Computed values

Cs2LiRhBr6 (P-3m1); r²SCAN+rVV10; Cs 5p orbital occupancy per atom: 6.0; centre of gravity of the occupied Cs 5p states with respect to the top of the valence band: -7.07 eV; Rh 4d orbital occupancy per atom: 7.8; centre of gravity of the occupied Rh 4d states with respect to the top of the valence band: -1.90 eV; Br 4p orbital occupancy per atom: 5.5; centre of gravity of the occupied Br 4p states with respect to the top of the valence band: -1.97 eV
MgTi2P3O12 (R-3c); r²SCAN+U; energy above the convex hull: 11 meV/atom; D_calc: 3.07 g/cm^3
MnTiH (301) (Pmma); r2SCAN; surface energy: 1.86 J m⁻²
tetragonal SnK2Cl6 (P4/mnc), Sn-119 Moessbauer spectrometry; r²SCAN+rVV10; Sn IS vs. CaSnO3 or SnO2: 0.66 mm/s; quadrupolar splitting for Sn: -0.13 mm/s; tin electric field gradient (Vzz): 1.61 ×10²¹ V/m²; Sn quadrupolar asymmetry parameter ηQ: 0.00
SnInLiCl6 (P-31c); r²SCAN+rVV10; ΔEf: -1.50 eV/atom
VMoP2 (Pmc21); PET-MAD-S 1.6 (machine-learned potential); incompressibility: 162 GPa
Mo3Ge/InAlAs2(110) stack; r²SCAN with HSE06 band edges (remark: this method failed its lab check); Schottky barrier height for electrons: 0.53 eV; Schottky barrier height for holes: 0.83 eV
TiSc3O6 (P-1); PBEsol+U; highest polar longitudinal optical phonon frequency: 721 cm^-1
Mg2SrGe (P4/nmm); r2SCAN; ΔEf: -0.40 eV/atom
C3BrN (P21/m), at a pressure of 4 GPa; HSE06+BSE; binding energy Eb of the lowest-energy direct exciton: 1.534 eV; n at 589 nm including e–h interaction: 2.234
SnF4 (I4/mmm), O_F, 4c (0, 0.5, 0); r²SCAN+rVV10 with HSE06 band edges (remark: further charges may be stable); number of singly occupied orbitals in the +2 charge state: 1; number of singly occupied orbitals in the 0 charge state: 1; number of singly occupied orbitals in the -1 charge state: 0.00
amorphous Zr60Y40 oxide; r²SCAN+rVV10 (remark: a learned potential made the glass); material density: 5.392 g/cm^3; elastic modulus: 128.245 GPa; average number of nearest neighbors per cation: 6.495; mean bond length ⟨d⟩: 2.203 Å; E_form: -3.746 eV/atom
CrIrTe (Cmcm); r²SCAN+rVV10; net magnetization: 0.00 μ_B/atom
AlAgHg2Te4 (I-42m); PET-OMAD-S (machine-learned potential); ΔEf: -0.21 eV/atom
monoclinic YbO2H; r2SCAN; valence-band separation Ev1 − Ev2 within the VBM spin channel: 0.00 eV
Li8Ta2O9 (P-1), interstitial O; r²SCAN with HSE06 band edges; number of singly occupied orbitals in the +2 charge state: 0.00; number of singly occupied orbitals in the +1 charge state: 1; number of singly occupied orbitals in the 0 charge state: 0.00; number of singly occupied orbitals in the -1 charge state: 1; number of singly occupied orbitals in the -2 charge state: 0.00
InAgSSe (R-3m); PBEsol (remark: without LO-TO splitting); highest-frequency Γ mode without LO–TO splitting: 262 cm^-1
Gd2Ge2O7 (C2/m); r2SCAN; shear elastic modulus: 45.1 GPa; Young's modulus E: 121 GPa; Poisson's ratio ν: 0.34; D_calc: 5.94 g/cm^3; B: 119 GPa; elastic anisotropy index Aᵁ: 1.8; vs expt.: Gd2Ge2O7 (phase not stated): density 6.7 g/cm³
AlInBSb3 (010) (Imm2), film thickness 8.3 Å; HSE06 (remark: doubtful: it includes the strain energy of another functional's geometry); surface energy: 0.48 J m⁻²
elpasolite TbNaCs2Cl6; HSE06; atomic volume: 32.1 Å³ per atom
NiAs-type AlP, Te_P, sublattice concentration 1/18; HSE06; mean density of states in a window of roughly ±0.4 eV centred on EF: 0.049 states/eV per atom
SnCSi (P3m1); PBEsol (remark: without LO-TO splitting); highest-frequency Γ mode without LO–TO splitting: 666 cm^-1
PtIr3La2Sb4 (P-4m2); r2SCAN; Pt 5d orbital occupancy per atom: 9.1; DOS-weighted average of E − EF over occupied Pt 5d states: -3.58 eV; Sb 5s orbital occupancy per atom: 1.5; DOS-weighted average of E − EF over occupied Sb 5s states: -10.44 eV; Sb 5p orbital occupancy per atom: 3.3; DOS-weighted average of E − EF over occupied Sb 5p states: -4.25 eV
VO2F3 (Cmcm); r²SCAN+U+rVV10; calculated electronic band gap: 1.92 eV